Calculated properties

Compound  Space group  Functional  V/N [Å³ per atom]
CaPb2TeO6  P21/c  r2SCAN  14.4
rhombohedral BaMg3ThN4  R-3m  r2SCAN  15.7